{"compound": "monoclinic Pm2O3", "method": "r2SCAN meta-GGA", "elastic constant (C46) [GPa]": 5.4}
{"compound": "Gd0.75Y0.25AlO3", "space_group": "Pnma", "system": "random alloy", "method": "r2SCAN meta-GGA", "mean sizes of spin moments in atomic spheres (Gd) [μB]": 6.86}
{"compound": "YIrB", "space_group": "#187", "method": "r2SCAN meta-GGA", "states at the Fermi level [per eV per atom]": 0.76}
{"compound": "ordered Cd0.75Zn0.25S", "space_group": "#215", "system": "p-type carriers", "method": "HSE06 + spin-orbit coupling", "highest power factor over relaxation time (300 K) [×10¹⁰ W/(m K² s)]": 17, "highest power factor over relaxation time (600 K) [×10¹⁰ W/(m K² s)]": 50, "highest power factor over relaxation time (900 K) [×10¹⁰ W/(m K² s)]": 84}